Sn3Ge3Se3STe2 (Cm)
functional: DFT-LDA
remark: doubtful: it includes the strain energy of another functional's geometry
energy of mixing from Sn3Ge3Se4Te2 and Sn3Ge3S4Te2 in the Cm structure: -2.544 meV/atom

Sn3Mg6Ca2 (P-62m)
functional: r2SCAN meta-GGA
remark: metallic, and in good metals electrons carry most of the heat
bulk over shear modulus: 1.87
longitudinal sound speed: 4.51 km/s
transverse sound speed: 2.52 km/s
mean sound speed: 2.80 km/s
Debye temperature: 279 K
minimum lattice thermal conductivity: 0.59 W/(m K)

Ir4MnCa2Ge3 (P-4m2)
functional: r2SCAN meta-GGA
net moment: 0.0 μB/atom

Ca2GeSiN4 (I-4), P(Si) defect
functional: r2SCAN with HSE06 band edges
transition level above valence band (-1/-2): 4.60 eV
transition level below conduction band (-1/-2): 0.41 eV
transition level above valence band (-2/-3): 4.88 eV

Ni2MgGe (Cmcm)
functional: r2SCAN meta-GGA
unscreened plasma energy of free electrons: 4.27 eV
least unscreened plasma energy over polarisations: 3.35 eV
lowest plasmon: 16.72 eV
plasmonic quality −ε1/ε2 at 633 nm: 0.09
sunlight absorbed by an opaque piece: 43 %
daylight through a 10 nm film: 27 %

cobalt(0001) coating on fluorite-structured calcium fluoride (110)
functional: r2SCAN+rVV10
remark: this method failed a lab check: a work of adhesion's change between two substrates
work of separation: 0.53 J/m²
work of adhesion (at most twice the metal's surface energy): 0.53 J/m²
contact angle: 142 degrees

Fe2Ta3Si (P-3m1)
functional: r2SCAN meta-GGA
density: 12.73 g/cm³
energy above competing phases: 233 meV/atom
cohesive energy: 6.44 eV/atom
states at Fermi level: 0.66 per eV per atom

ZnRu3Sc2 (R-3m)
functional: r2SCAN meta-GGA
elastic constant (C11): 259 GPa
elastic constant (C12): 160 GPa
elastic constant (C13): 98.3 GPa
elastic constant (C33): 253 GPa
elastic constant (C44): 44.6 GPa
elastic constant (C14): 15.5 GPa

SnPb5Se5Te (P3m1)
functional: GGA-PBEsol
volume: 29 Å³/atom

Sc3Te (P21/m)
functional: r2SCAN meta-GGA
calculated band gap with spin-orbit coupling: 0.00 eV

ZrVO4 (I41/a), (101) surface, ending in ZrO over O
functional: r2SCAN+U
surface energy: 1.4 J/m2

ZnBaAsH (P3m1)
functional: r2SCAN meta-GGA
nearest neighbours (Zn–H): 1.71 Å
nearest neighbours (Zn–As): 2.55 Å
nearest neighbours (Ba–H): 2.57 Å

TaSiP2 (Amm2)
functional: r2SCAN meta-GGA
volume: 16 Å³/atom

Al2CoSr (Cmcm)
functional: SCAN+rVV10
remark: doubtful: it includes the strain energy of another functional's geometry
energy of formation: -0.3 eV/atom

Ga4Co2Mn (R-3m), (01-18) facet
functional: r2SCAN meta-GGA
work function: 4.7 eV

PbRb2Br6 (Fm-3m)
functional: r2SCAN+rVV10
nearest neighbours (Pb–Br): 2.70 Å
nearest neighbours (Rb–Br): 3.78 Å